Computed values

r²SCAN gives Al₃Nb₄ [P6/mmm, No. 191] a volume of the unit cell (Z = 1) of 117.0 Å³.
r²SCAN gives W2CuSn [R-3m] a unit-cell volume (hexagonal axes, Z = 30) of 2125 Å³.
PET-OMat-S (machine-learned potential) gives CHfNNb [I4₁md, No. 109] a unit-cell volume of 186.9 Å³ and a number of formula units Z of 4.
r²SCAN predicts that Li₂MnO₂ [I4/mmm, No. 139] has a unit cell volume (10 atoms) of 85.70 Å³.